Compound & Space group & System & Method & Remark & Cell efficiency under the laser at 638 nm [%] & Open-circuit voltage under the laser at 638 nm [V] & Short-circuit current per watt under the laser at 638 nm [mA/W] & Fill factor under the laser at 638 nm [%] \\
\hline
Bi₂CdO₅ & No. 61 & light: 638, lifetime: 1, gap: HSE06, bands: semilocal, shift: -0.17 & a photovoltaic cell's simulation (drift-diffusion from r²SCAN and HSE06, with an input set by hand) & with an input set by hand & 21.7 & 0.77 & 425 & 66 \\